Simulation summary

compound, theory, remark, mean Z*_Mg [e], mean Z*_N [e], mean Z*_O [e], mean Z*_Si [e]
"a-SiMgOxNy (Si:Mg = 58:42, O:N = 74:26)", r2SCAN+rVV10, a learned potential made the glass, 2.05, -2.13, -1.81, 3.07